DFT results

- PbPdDy (P$\bar{6}$2m): r2SCAN meta-GGA width of the hyperbolic region 0.14 eV, average imaginary part of the interband relative permittivity (800–2500 nm) 31
- Y4NiPt3 (Pmm2): r2SCAN meta-GGA width of the hyperbolic region 0.00 eV, average imaginary part of the interband relative permittivity (800–2500 nm) 27
- AuCuTi$_4$ (P4/mmm): r2SCAN meta-GGA width of the hyperbolic region 0.00 eV, average imaginary part of the interband relative permittivity (800–2500 nm) 42
- Pd$_9$Ti$_2$Y (P4/mmm): r2SCAN meta-GGA width of the hyperbolic region 0.00 eV, average imaginary part of the interband relative permittivity (800–2500 nm) 20